Calculated properties

1. Ir3In2Al [P4/mmm]: PET-OMat-S (machine-learned potential) unit cell volume 96.48 Å³, number of formula units Z 1
2. monoclinic Na2ZnCo2O5 [Cm]: r2SCAN unit cell volume 187.4 Å³, number of atoms in the cell 20